Calculated properties

HSE06+D3(BJ) run on K2O (space group R-3m), on the lattice of Tl2O finished: theoretical smallest direct gap = 0.682 eV